At the PBEsol level, HPTe3 (R-3, #148) shows a conventional cell volume (hexagonal axes, 30 atoms) of 645.4 Å³.